{"formula": "orthorhombic AgCu₂PS₄", "sg": "No. 31", "case": "valence-band holes", "xc": "HSE06 with spin–orbit coupling", "highest power factor over relaxation time (300 K) [×10¹⁰ W/(m K² s)]": 5.7, "highest power factor over relaxation time (600 K) [×10¹⁰ W/(m K² s)]": 20, "highest power factor over relaxation time (900 K) [×10¹⁰ W/(m K² s)]": 34}
{"formula": "BaAuAl2Sn", "sg": "I4mm", "xc": "DFT (r2SCAN)", "interband ε2 (0.5 eV)": 69, "interband ε2 (0.75 eV)": 42, "interband ε2 (1 eV)": 20, "interband ε2 (1.25 eV)": 17, "interband ε2 (1.5 eV)": 16, "interband ε2 (2 eV)": 28}